DFT results

Bi2Se3 in #167
functional: PBEsol
wavenumber of the lowest-lying optical phonon at the Brillouin zone centre (negative if imaginary): 28.71 cm-1

ordered Sn0.25Ge0.625Si0.125 in #156
functional: LDA
wavenumber of the lowest-lying optical phonon at the Brillouin zone centre (negative if imaginary): 43.14 cm-1

Li2PbGeSe2S2 in Fmm2
functional: HSE06
wavenumber of the lowest-lying optical phonon at the Brillouin zone centre (negative if imaginary): -47.60 cm-1

KRb3Pd2H4 in #38, -0.8% uniaxial strain along [010]
functional: MACE-MPA-0 (machine-learned potential)
wavenumber of the lowest-lying optical phonon at the Brillouin zone centre (negative if imaginary): 42.99 cm-1